Simulation summary

Ga₂InAg₃Se₆ in I4̄ by strained cells' stresses (r2SCAN+rVV10) => longitudinal elastic constant supplied to AMSET 75 GPa
TiHfS₆ in Pm, T/K = 300 by r2SCAN+rVV10 => cutoff frequency for 50% of the phonon heat transport 52 1/cm, cutoff frequency for 90% of the phonon heat transport 144 1/cm
Cd₄Te₃S in Pmm2 by r2SCAN+rVV10 and r2SCAN (remark: signs depend on the cell's orientation) => piezoelectric modulus d15 6.9 pC/N, piezoelectric modulus d24 -7.1 pC/N, piezoelectric modulus d31 3.4 pC/N, piezoelectric modulus d32 -2.5 pC/N, piezoelectric modulus d33 -1.0 pC/N
Ca5Si2N6 in C2/m, (11-1) surface, ending in Ca (out of CaN) over N (out of CaN) and Si, from the bulk band edges by HSE06 => surface electron affinity χ -0.39 eV
MgAg₂SiSe₃S in Cm, point defect Al_Mg, under the most favorable growth conditions for the defect by r2SCAN with HSE06 band edges (remark: further charges may be stable) => defect formation energy of the +1 charge state for E_F at the valence band edge -0.21 eV, defect formation energy of the -1 charge state for E_F at the valence band edge 3.65 eV
GaAu₁₄Sb in Amm2 by r²SCAN => V/N 18.2 A^3/atom
Ba₃P₂O₈ in R3̄m, T/K = 600 by r²SCAN => 50% quantile of the κ_L-weighted phonon frequency distribution for a 100 nm grain size 56 1/cm, 90% quantile of the κ_L-weighted phonon frequency distribution for a 100 nm grain size 244 1/cm
NiPtF2 in R-3m by HSE06 => maximum absolute local magnetic moment on Ni (atomic-sphere integration) 1.72 μB, maximum absolute local magnetic moment on Pt (atomic-sphere integration) 0.24 μB, maximum absolute local magnetic moment on F (atomic-sphere integration) 0.12 μB